Calculated properties

## BaTcRuB₂ (I-4m2)
r²SCAN results
unit cell volume: 184.5 Å³
number of formula units Z: 2

## LiPt₅Cu₃ (Pmmm)
r²SCAN results
unit cell volume: 246.1 Å³
number of formula units Z: 2